PBEsol against the same mixture gives CuBiSeCl$_2$ (Pnma) (compare: mixture) an E(compound) − E(competing-phase mixture) in PBEsol of 37 meV/atom.

PBEsol against the same mixture gives BaAuO2Br (Ama2) (compare: mixture) an E(compound) − E(competing-phase mixture) in PBEsol of 232 meV/atom.

PBEsol against the same mixture gives CuF$_3$ (R$\bar{3}$c) (compare: mixture) an E(compound) − E(competing-phase mixture) in PBEsol of -102 meV/atom.

PBEsol against the same mixture gives YLaO$_3$ (R3c) (compare: mixture) an E(compound) − E(competing-phase mixture) in PBEsol of 34 meV/atom.

PBEsol against the same mixture gives NaCoC$_2$O$_6$ (R$\bar{3}$) (compare: mixture) an E(compound) − E(competing-phase mixture) in PBEsol of -18 meV/atom.

PBEsol against the same mixture gives InTm$_2$ (P6$_3$/mmc) (compare: mixture) an E(compound) − E(competing-phase mixture) in PBEsol of -20 meV/atom.

PBEsol against the same mixture gives Mo$_3$BaO$_3$N$_2$ (P$\bar{4}$m2) (compare: mixture) an E(compound) − E(competing-phase mixture) in PBEsol of 48 meV/atom.